Computed values

crystal  space group  case  theory  frequency of the lowest Γ-point optical mode (negative values denote imaginary frequencies) [cm^-1]
MnNiO2  Cmmm, No. 65  at 8 GPa  PBEsol  -125.9